Computed values

- Bi2SSr4 (space group Cmce, no. 64), holes: r²SCAN with spin–orbit coupling (remark: The undoped crystal's own electrons and holes change the coefficient by 10 μV/K or more up to 10¹⁸ per cm³ at 900 K, and the second set's often at heavier doping and lower temperature too. Those values hang on the gap, and on giving electrons and holes the same relaxation time. r2SCAN usually makes a gap too narrow. HSE06 gives these bands a gap of 0.62 eV) Seebeck coefficient at 600 K (doping 1e+18 per cm³) 504 μV/K, Seebeck coefficient at 600 K (doping 1e+19 per cm³) 316 μV/K, Seebeck coefficient at 600 K (doping 1e+20 per cm³) 163 μV/K, Seebeck coefficient at 600 K (doping 1e+21 per cm³) 57 μV/K